compound & symmetry & functional & result \\
\hline
TiBeRbSe$_{3}$ & #11 & r2SCAN+rVV10 & rubidium 4p occupation number per atom 6.0; DOS-weighted average of E − E$_{F}$ over occupied Rb 4p states -12.04 eV; titanium 3d occupation number per atom 2.7; DOS-weighted average of E − E$_{F}$ over occupied Ti 3d states -2.47 eV; selenium 4p occupation number per atom 4.7; DOS-weighted average of E − E$_{F}$ over occupied Se 4p states -3.46 eV \\
NiFeTa$_{4}$ & #124 & DFT-r2SCAN & tantalum 5d occupation number per atom 4.0; DOS-weighted average of E − E$_{F}$ over occupied Ta 5d states -2.20 eV; iron 3d occupation number per atom 6.8; DOS-weighted average of E − E$_{F}$ over occupied Fe 3d states -2.42 eV; nickel 3d occupation number per atom 8.7; DOS-weighted average of E − E$_{F}$ over occupied Ni 3d states -2.81 eV \\
Mg13Au2 & P-1 & DFT-r2SCAN & gold 5d occupation number per atom 9.8; DOS-weighted average of E − E$_{F}$ over occupied Au 5d states -5.48 eV \\
ScIrPdIn & F-43m & DFT-r2SCAN & scandium 3d occupation number per atom 1.8; DOS-weighted average of E − E$_{F}$ over occupied Sc 3d states -2.78 eV; iridium 5d occupation number per atom 8.2; DOS-weighted average of E − E$_{F}$ over occupied Ir 5d states -2.59 eV; palladium 4d occupation number per atom 9.3; DOS-weighted average of E − E$_{F}$ over occupied Pd 4d states -3.52 eV \\
barium disulfide & #15 & r2SCAN+rVV10 & barium 5p occupation number per atom 6.0; occupied Ba 5p band centre relative to the VBM -12.09 eV; sulfur 3p occupation number per atom 4.8; occupied S 3p band centre relative to the VBM -2.31 eV \\
Sc3ZrNi & C2/m & DFT-r2SCAN & scandium 3d occupation number per atom 1.9; DOS-weighted average of E − E$_{F}$ over occupied Sc 3d states -1.38 eV; zirconium 4d occupation number per atom 3.3; DOS-weighted average of E − E$_{F}$ over occupied Zr 4d states -1.05 eV; nickel 3d occupation number per atom 8.9; DOS-weighted average of E − E$_{F}$ over occupied Ni 3d states -2.16 eV \\
Gd4Au2O9 & Pbcn & DFT-r2SCAN & gadolinium 5d occupation number per atom 1.2; occupied Gd 5d band centre relative to the VBM -2.63 eV; gadolinium 4f occupation number per atom 7.1; occupied Gd 4f band centre relative to the VBM -2.41 eV; gold 5d occupation number per atom 8.8; occupied Au 5d band centre relative to the VBM -3.91 eV \\
Gd$_{4}$N$_{2}$Se$_{3}$ & #12 & DFT-r2SCAN & gadolinium 5d occupation number per atom 1.6; occupied Gd 5d band centre relative to the VBM -2.11 eV; gadolinium 4f occupation number per atom 7.1; occupied Gd 4f band centre relative to the VBM -3.80 eV; nitrogen 2p occupation number per atom 4.0; occupied N 2p band centre relative to the VBM -1.33 eV \\
Ga$_{5}$Ru$_{6}$V & #71 & DFT-r2SCAN & vanadium 3d occupation number per atom 3.6; DOS-weighted average of E − E$_{F}$ over occupied V 3d states -2.56 eV; ruthenium 4d occupation number per atom 7.4; DOS-weighted average of E − E$_{F}$ over occupied Ru 4d states -2.23 eV; gallium 4s occupation number per atom 1.0; DOS-weighted average of E − E$_{F}$ over occupied Ga 4s states -7.49 eV \\
C4H4Cl6Ga2N2 & P21/c & r2SCAN+rVV10 & nitrogen 2p occupation number per atom 3.5; occupied N 2p band centre relative to the VBM -5.19 eV; hydrogen 1s occupation number per atom 0.7; occupied H 1s band centre relative to the VBM -5.77 eV; chlorine 3p occupation number per atom 5.4; occupied Cl 3p band centre relative to the VBM -1.04 eV \\
Ac4O4(PO4)Cl & Pmn21 & DFT-r2SCAN & oxygen 2p occupation number per atom 4.8; occupied O 2p band centre relative to the VBM -1.76 eV; chlorine 3p occupation number per atom 5.4; occupied Cl 3p band centre relative to the VBM -1.96 eV \\
Fe$_{4}$CoLa$_{3}$Sr$_{2}$O$_{15}$ & #160 & r2SCAN+U & lanthanum 5d occupation number per atom 1.1; DOS-weighted average of E − E$_{F}$ over occupied La 5d states -3.20 eV; lanthanum 4f occupation number per atom 0.2; DOS-weighted average of E − E$_{F}$ over occupied La 4f states -2.24 eV; cobalt 3d occupation number per atom 7.1; DOS-weighted average of E − E$_{F}$ over occupied Co 3d states -2.14 eV \\
BaAs$_{2}$O$_{6}$ & #162 & DFT-r2SCAN & barium 5p occupation number per atom 5.9; occupied Ba 5p band centre relative to the VBM -9.68 eV; arsenic 4s occupation number per atom 0.7; occupied As 4s band centre relative to the VBM -9.05 eV; arsenic 4p occupation number per atom 1.2; occupied As 4p band centre relative to the VBM -4.84 eV \\
FeMnLa$_{2}$Si$_{4}$ & #38 & DFT-r2SCAN & iron 3d occupation number per atom 6.8; DOS-weighted average of E − E$_{F}$ over occupied Fe 3d states -2.18 eV; silicon 3p occupation number per atom 3.0; DOS-weighted average of E − E$_{F}$ over occupied Si 3p states -3.35 eV \\
PaCr$_{4}$Zn$_{3}$O$_{12}$ & #204 & r2SCAN+U & zinc 3d occupation number per atom 9.9; DOS-weighted average of E − E$_{F}$ over occupied Zn 3d states -5.66 eV; chromium 3d occupation number per atom 4.1; DOS-weighted average of E − E$_{F}$ over occupied Cr 3d states -2.70 eV; protactinium 6d occupation number per atom 1.5; DOS-weighted average of E − E$_{F}$ over occupied Pa 6d states -4.58 eV \\
Mg4MnTe4Se & I-4 & r2SCAN+rVV10 & selenium 4p occupation number per atom 5.4; occupied Se 4p band centre relative to the VBM -2.28 eV \\
Be$_{2}$BaGe$_{2}$O$_{7}$ & #31 & DFT-r2SCAN & barium 5p occupation number per atom 5.9; occupied Ba 5p band centre relative to the VBM -10.05 eV; germanium 4s occupation number per atom 0.6; occupied Ge 4s band centre relative to the VBM -6.75 eV; germanium 4p occupation number per atom 1.0; occupied Ge 4p band centre relative to the VBM -3.75 eV \\
GaAu$_{5}$Sc$_{6}$ & #65 & DFT-r2SCAN & gallium 4p occupation number per atom 2.9; DOS-weighted average of E − E$_{F}$ over occupied Ga 4p states -2.50 eV \\
Ba6IrO2 & C2/c & r2SCAN+rVV10 & barium 5p occupation number per atom 5.9; DOS-weighted average of E − E$_{F}$ over occupied Ba 5p states -13.89 eV; iridium 5d occupation number per atom 8.9; DOS-weighted average of E − E$_{F}$ over occupied Ir 5d states -1.77 eV; oxygen 2p occupation number per atom 5.2; DOS-weighted average of E − E$_{F}$ over occupied O 2p states -3.51 eV \\
Nb6HI11 & Pccn & r2SCAN+rVV10 & niobium 4d occupation number per atom 4.3; occupied Nb 4d band centre relative to the VBM -1.88 eV; hydrogen 1s occupation number per atom 1.0; occupied H 1s band centre relative to the VBM -7.18 eV; iodine 5p occupation number per atom 5.2; occupied I 5p band centre relative to the VBM -3.12 eV \\
Y$_{5}$PbTe$_{4}$ & #87 & r2SCAN+rVV10 & lead 6s occupation number per atom 1.4; DOS-weighted average of E − E$_{F}$ over occupied Pb 6s states -9.27 eV; lead 6p occupation number per atom 3.3; DOS-weighted average of E − E$_{F}$ over occupied Pb 6p states -2.13 eV; yttrium 4d occupation number per atom 2.1; tellurium 5s occupation number per atom 1.6 \\
Rh$_{3}$FeTi$_{8}$ & #123 & DFT-r2SCAN & titanium 3d occupation number per atom 2.9; DOS-weighted average of E − E$_{F}$ over occupied Ti 3d states -1.57 eV; iron 3d occupation number per atom 7.0; DOS-weighted average of E − E$_{F}$ over occupied Fe 3d states -1.71 eV; rhodium 4d occupation number per atom 8.3; DOS-weighted average of E − E$_{F}$ over occupied Rh 4d states -3.43 eV \\
DyKS$_{2}$ & #166 & r2SCAN+rVV10 & potassium 3p occupation number per atom 6.0; occupied K 3p band centre relative to the VBM -12.73 eV; dysprosium 5d occupation number per atom 1.8; sulfur 3p occupation number per atom 4.9; occupied S 3p band centre relative to the VBM -1.47 eV \\
NpNaPo$_{2}$ & #166 & r2SCAN+rVV10 & neptunium 6d occupation number per atom 1.9; occupied Np 6d band centre relative to the VBM -3.33 eV; neptunium 5f occupation number per atom 4.2; occupied Np 5f band centre relative to the VBM -1.39 eV; polonium 6p occupation number per atom 4.6; occupied Po 6p band centre relative to the VBM -2.63 eV \\